Calculated properties

| compound | space group | theory | remark | result |
|---|---|---|---|---|
| orthorhombic TlHg₃Sb₂Br₃ | Pbcm | r²SCAN+rVV10 shifted to the HSE06 gap | - | computed energy difference ΔE (absorption onset minus band gap) 0.31 eV; absorption threshold for vertical transitions at α = 10 μm⁻¹ 2.39 eV; direct optical absorption coefficient α at λ = 589 nm 1.5 per μm; photovoltaic efficiency limit of a 0.5 μm film from direct optical transitions 21.1 % |
| orthorhombic MnInAlS₄ | Imma | r²SCAN shifted to the HSE06 gap | - | computed energy difference ΔE (absorption onset minus band gap) 1.43 eV; absorption threshold for vertical transitions at α = 10 μm⁻¹ 3.64 eV; direct optical absorption coefficient α at λ = 589 nm 0.097 per μm; photovoltaic efficiency limit of a 0.5 μm film from direct optical transitions 5.8 % |
| K2TbYTe4 | P2/m | r²SCAN+rVV10 shifted to the HSE06 gap | 4f levels left out | computed energy difference ΔE (absorption onset minus band gap) 0.94 eV; absorption threshold for vertical transitions at α = 10 μm⁻¹ 2.93 eV; direct optical absorption coefficient α at λ = 589 nm 0.0085 per μm; photovoltaic efficiency limit of a 0.5 μm film from direct optical transitions 4.2 % |
| triclinic C₂₀H₂₀CoN₆O₁₀ | P1̄ | r²SCAN+rVV10 shifted to the HSE06 gap | - | computed energy difference ΔE (absorption onset minus band gap) 0.01 eV; direct optical absorption coefficient α at λ = 589 nm 0.00 per μm; photovoltaic efficiency limit of a 0.5 μm film from direct optical transitions 9.8 % |
| orthorhombic Ag₂HgF₄ | Imma | r²SCAN shifted to the HSE06 gap | - | computed energy difference ΔE (absorption onset minus band gap) 0.48 eV; absorption threshold for vertical transitions at α = 10 μm⁻¹ 4.93 eV; direct optical absorption coefficient α at λ = 589 nm 0.090 per μm; photovoltaic efficiency limit of a 0.5 μm film from direct optical transitions 13.6 % |
| orthorhombic TlLaZnSe₃ | Cmcm | r²SCAN+rVV10 shifted to the HSE06 gap | - | computed energy difference ΔE (absorption onset minus band gap) 0.10 eV; absorption threshold for vertical transitions at α = 10 μm⁻¹ 3.41 eV; direct optical absorption coefficient α at λ = 589 nm 0.00 per μm; photovoltaic efficiency limit of a 0.5 μm film from direct optical transitions 8.9 % |
| monoclinic La₂MnO₆ | C2/c | r²SCAN+U shifted to the HSE06 gap | - | computed energy difference ΔE (absorption onset minus band gap) 0.23 eV; absorption threshold for vertical transitions at α = 10 μm⁻¹ 3.04 eV; direct optical absorption coefficient α at λ = 589 nm 0.91 per μm; photovoltaic efficiency limit of a 0.5 μm film from direct optical transitions 15.2 % |
| orthorhombic Rb₂Li₂HfTe₄ | C222 | r²SCAN+rVV10 shifted to the HSE06 gap | - | computed energy difference ΔE (absorption onset minus band gap) 0.53 eV; absorption threshold for vertical transitions at α = 10 μm⁻¹ 3.21 eV; direct optical absorption coefficient α at λ = 589 nm 0.00 per μm; photovoltaic efficiency limit of a 0.5 μm film from direct optical transitions 7.1 % |
| ScAgPo2 | P-3m1 | r²SCAN+rVV10 shifted to the HSE06 gap | - | computed energy difference ΔE (absorption onset minus band gap) 0.55 eV; absorption threshold for vertical transitions at α = 10 μm⁻¹ 1.48 eV; direct optical absorption coefficient α at λ = 589 nm 46 per μm; photovoltaic efficiency limit of a 0.5 μm film from direct optical transitions 14.5 % |
| monoclinic CrNbI₆ | Cm | r²SCAN+U+rVV10 shifted to the HSE06 gap | - | computed energy difference ΔE (absorption onset minus band gap) 0.06 eV; absorption threshold for vertical transitions at α = 10 μm⁻¹ 0.94 eV; direct optical absorption coefficient α at λ = 589 nm 9.0 per μm; photovoltaic efficiency limit of a 0.5 μm film from direct optical transitions 21.1 % |
| CoFePaO6 | P42nm | r²SCAN+U shifted to the HSE06 gap | - | computed energy difference ΔE (absorption onset minus band gap) 0.11 eV; absorption threshold for vertical transitions at α = 10 μm⁻¹ 1.96 eV; direct optical absorption coefficient α at λ = 589 nm 11 per μm; photovoltaic efficiency limit of a 0.5 μm film from direct optical transitions 24.9 % |
| triclinic Li₂CeCuCl₈ | P1̄ | r²SCAN+rVV10 shifted to the HSE06 gap | - | computed energy difference ΔE (absorption onset minus band gap) 0.06 eV; absorption threshold for vertical transitions at α = 10 μm⁻¹ 2.71 eV; direct optical absorption coefficient α at λ = 589 nm 0.00 per μm; photovoltaic efficiency limit of a 0.5 μm film from direct optical transitions 11.4 % |
| monoclinic Ba₂FeN₂ | C2/m | r²SCAN shifted to the HSE06 gap | - | computed energy difference ΔE (absorption onset minus band gap) 0.59 eV; absorption threshold for vertical transitions at α = 10 μm⁻¹ 1.61 eV; direct optical absorption coefficient α at λ = 589 nm 16 per μm; photovoltaic efficiency limit of a 0.5 μm film from direct optical transitions 16.8 % |
| Nb2SiTe4 | P-1 | r²SCAN+rVV10 shifted to the HSE06 gap | - | computed energy difference ΔE (absorption onset minus band gap) 0.28 eV; absorption threshold for vertical transitions at α = 10 μm⁻¹ 1.21 eV; direct optical absorption coefficient α at λ = 589 nm 28 per μm; photovoltaic efficiency limit of a 0.5 μm film from direct optical transitions 7.3 % |
| rhombohedral Rb₂RhTe₃O₁₂ | R3̄m | r²SCAN shifted to the HSE06 gap | - | computed energy difference ΔE (absorption onset minus band gap) 0.17 eV; absorption threshold for vertical transitions at α = 10 μm⁻¹ 1.85 eV; photovoltaic efficiency limit of a 0.5 μm film from direct optical transitions 20.2 % |
| orthorhombic PtI₂Cl₂ | Cmmm | r²SCAN+rVV10 shifted to the HSE06 gap | - | computed energy difference ΔE (absorption onset minus band gap) 0.33 eV; absorption threshold for vertical transitions at α = 10 μm⁻¹ 2.13 eV; direct optical absorption coefficient α at λ = 589 nm 9.0 per μm; photovoltaic efficiency limit of a 0.5 μm film from direct optical transitions 22.1 % |